Calculated properties

Calculations on tetragonal Pb2CsCl5 in #140 with r²SCAN+rVV10 yield a depth of the self-trapped hole's level of 2.24 eV and a hole self-trapping energy of 0.55 eV.